DFT results

Task: estimate the r²SCAN result for Sr₂(SO₃)(SO₄) [Cm].
Answer: ΔE_hull 89 meV/atom, E_coh 5.01 eV per atom and crystal density 3.54 g/cm^3

Q: What does r²SCAN give for KLu₂CuS₄ (potassium lutetium copper sulfide) [Cmcm]?
A: The ΔE_hull is 0.0 meV/atom, the E_coh is 5.02 eV per atom and the crystal density is 5.57 g/cm^3.